Simulation summary

1. monoclinic ZrSi5N8 [#6]: GFN1-xTB (tight binding) conventional cell volume (Z = 1) 168.2 Å³
2. LiFe4AlO8 [C2/m]: r²SCAN cell volume (28 atoms) 277.8 Å³
3. InAl2P2As [Imm2]: SOGGA unit cell volume 271.2 Å³, number of atoms in the cell 12
4. cubic Ga4PN3 [#215]: GGA-PBE unit-cell volume (Z = 1) 110.6 Å³
5. orthorhombic Zr3AlN [#63]: r²SCAN unit cell volume 349.8 Å³, number of atoms in the cell 20
6. tetragonal CsCdSb [#129]: HSE volume of the conventional unit cell 223.9 Å³, number of atoms in the cell 6
7. rhombohedral HgZnSSe [#160]: GGA-PBEsol conventional cell volume (hexagonal axes) 285.7 Å³, number of atoms in the cell 12
8. orthorhombic MgCd2STe2 [#44]: HSE cell volume 370.1 Å³, number of atoms in the cell 12
9. rhombohedral TiNiSi4 [#166]: DFT-LDA cell volume V (hexagonal axes, Z = 3) 253.0 Å³
10. trigonal LiBiHgF6 [#163]: r²SCAN unit cell volume 261.2 Å³, number of formula units Z 2
11. cubic Rb2KScBr6 [#225]: r2SCAN+rVV10 unit-cell volume (40 atoms) 1447 Å³
12. TaWMoN3 [R3]: GGA-PBEsol unit cell volume (hexagonal axes, Z = 3) 184.0 Å³, volume per atom 10.22 Å³